Within r2SCAN, InHf4N3 (P63/mmc) is found to have a worst-axis ρ_0λ of 28.9 ×10⁻¹⁶ Ω m².
Within r2SCAN, an isolated Sb solute atom in Ti4ON3 (Pm-3m) (remark: it replaces Ti; with a chemical potential of -1.0 eV for the replaced atom) is found to have an enthalpy of dissolution of the solute from its elemental form of 7.22 eV.